Within MACE-MPA-0 (machine-learned potential), ScCuS2 (space group R3m) is found to have a unit-cell volume (hexagonal axes, 12 atoms) of 226.8 Å³ and a volume per atom of 18.90 Å³.

Mg₂PbZnTe₄ (space group Pm) was studied in PET-MAD-S 1.6 (machine-learned potential), where its unit-cell volume (8 atoms) equals 274.5 Å³.

antifluorite Rb2O (space group Fm-3m) was studied in SCAN+rVV10, where its unit-cell volume equals 300.9 Å³ and its number of formula units Z equals 4.

Within r2SCAN+rVV10, Ag₄PbCl₆ (space group Cm) is found to have a unit-cell volume (Z = 2) of 510.0 Å³.

Within r2SCAN+rVV10, Rb₂PtBr₆ (space group P6₃mc) is found to have a unit-cell volume of 554.2 Å³, a number of formula units Z of 2 and a volume per atom of 30.79 Å³.

Within GGA-PBEsol, InAu₂Bi (space group P1̄) is found to have a unit-cell volume of 187.6 Å³, a number of formula units Z of 2 and a volume per atom of 23.45 Å³.

Zr₄CoNi₃Ge₄ (space group I4̄2m) was studied in r2SCAN meta-GGA, where its unit-cell volume equals 376.9 Å³, its number of atoms in the cell equals 24 and its volume per atom equals 15.71 Å³.

LiAsN₂ (space group I4̄2d) was studied in r2SCAN meta-GGA, where its unit-cell volume equals 173.6 Å³ and its number of atoms in the cell equals 16.

Within GGA-PBE, Na2LiVO4 (space group Pc) is found to have a unit-cell volume (Z = 2) of 217.6 Å³ and a volume per atom of 13.60 Å³.

Within HSE06+D3, LaI₃ (space group P6₃/mmc) is found to have a unit-cell volume of 376.4 Å³ and a number of atoms in the cell of 8.

ZrNbAl (space group P4/nmm) was studied in r2SCAN meta-GGA, where its unit-cell volume (6 atoms) equals 116.4 Å³.

Within AM05, MgCuAgTiS4 (space group I-4) is found to have a unit-cell volume of 330.1 Å³ and a number of formula units Z of 2.